Computed values

Q: What does r2SCAN with HSE06 band edges give for Y on Cd's site in Ag2CdO4 (I41/a) (in equilibrium with the phases into which the crystal would decompose) (remark: further charges may be stable)?
A: The energy of formation for net charge +1 with the electron chemical potential at the VBM is -1.96 eV.

Task: estimate the r²SCAN result for Ruddlesden-Popper Sr2ZrO4 (No. 139).
Answer: formation energy -3.4 eV/atom

Task: estimate the r2SCAN+rVV10 with HSE06 band edges result for Sb on the Ga site (Sb_Ga) in GaAlSb2 (No. 122).
Answer: zero-phonon energy for hole capture at a centre of charge 0 0.72 eV, structural relaxation energy after a defect of charge 0 captures a hole 0.09 eV, luminescence band maximum for radiative capture of a hole by the defect with charge 0 0.63 eV and photoluminescence linewidth at room temperature for recombination of a valence-band hole with the defect in charge state 0 0.16 eV

Q: What does r²SCAN give for Li2MgCdAs2 (No. 115)?
A: The electron band mass is 0.14 m_e.